1. rhombohedral CaNiCu2 in R-3m: r²SCAN Ni NQCC (absolute value) 3.35 MHz, highest ν_NQR(Ni) 1.68 MHz, electric field gradient (EFG) V_zz at copper nuclei 5.06 ×10²¹ V/m², EFG asymmetry (Cu) 0.00, Cu NQCC (absolute value) 26.9 MHz, highest ν_NQR(Cu) 13.5 MHz
2. orthorhombic BaH2Cl4 in Fddd: r2SCAN+rVV10 H NQCC (absolute value) 0.043 MHz, highest ν_NQR(H) 0.033 MHz, electric field gradient (EFG) V_zz at chlorine nuclei 13.6 ×10²¹ V/m², EFG asymmetry (Cl) 0.33, Cl NQCC (absolute value) 26.8 MHz, highest ν_NQR(Cl) 13.7 MHz
3. tetragonal CCOC (Ca2CuO2Cl2) in I4/mmm: r2SCAN+U Cu NQCC (absolute value) 49.4 MHz, highest ν_NQR(Cu) 24.7 MHz, electric field gradient (EFG) V_zz at oxygen nuclei 8.48 ×10²¹ V/m², EFG asymmetry (O) 0.25, O NQCC (absolute value) 5.25 MHz, highest ν_NQR(O) 1.56 MHz
4. BaIrPdGa2 in P4/nmm: r²SCAN Pd NQCC (absolute value) 160 MHz, highest ν_NQR(Pd) 48.0 MHz
5. ZrTi2Ga5 in I4/mmm: r²SCAN Ti NQCC (absolute value) 17.7 MHz, highest ν_NQR(Ti) 3.79 MHz
6. C6H6NO6PZn in P21/m: r2SCAN+rVV10 Zn NQCC (absolute value) 5.80 MHz, highest ν_NQR(Zn) 1.54 MHz, electric field gradient (EFG) V_zz at phosphorus nuclei 1.66 ×10²¹ V/m², EFG asymmetry (P) 0.59
7. rhombohedral CsPu(SO4)2 in R-3: r2SCAN+U S NQCC (absolute value) 4.76 MHz, highest ν_NQR(S) 2.38 MHz
8. orthorhombic TaNbP2 in Imm2: r²SCAN Nb NQCC (absolute value) 14.9 MHz, highest ν_NQR(Nb) 2.46 MHz
9. rhombohedral CsNa2InBr6 in R3: r2SCAN+rVV10 In NQCC (absolute value) 23.8 MHz, highest ν_NQR(In) 3.96 MHz
10. monoclinic KTa2Te4 in C2/m: r2SCAN+rVV10 Ta NQCC (absolute value) 969 MHz, highest ν_NQR(Ta) 196 MHz
11. HT-YbPdSb: r²SCAN Sb NQCC (absolute value) 116 MHz, highest ν_NQR(Sb) 34.3 MHz
12. orthorhombic LaPt2Ga in Pnma: r²SCAN Ga NQCC (absolute value) 29.4 MHz, highest ν_NQR(Ga) 14.7 MHz
13. tetragonal BaPtBr4 in I-4m2: r2SCAN+rVV10 Br NQCC (absolute value) 302 MHz, highest ν_NQR(Br) 156 MHz
14. tetragonal Mg2Ir5GeB2 in P4/mbm: r²SCAN Ge NQCC (absolute value) 44.1 MHz, highest ν_NQR(Ge) 7.35 MHz, electric field gradient (EFG) V_zz at boron nuclei 0.25 ×10²¹ V/m², B NQCC (absolute value) 0.249 MHz
15. monoclinic LiZn2V3O8 in C2/c: r2SCAN+U Zn NQCC (absolute value) 4.72 MHz, highest ν_NQR(Zn) 1.31 MHz
16. hexagonal BaThN2 in P63/mmc: r²SCAN Th NQCC (absolute value) 2987 MHz, highest ν_NQR(Th) 896 MHz, electric field gradient (EFG) V_zz at nitrogen nuclei 1.28 ×10²¹ V/m², EFG asymmetry (N) 0.00, N NQCC (absolute value) 0.631 MHz, highest ν_NQR(N) 0.473 MHz